Computed values

Calculations on InGa₂P₃ [Cmc2₁, No. 36] with GFN1-xTB (tight binding) yield a cell volume V of 561.7 Å³ and a number of formula units Z of 4.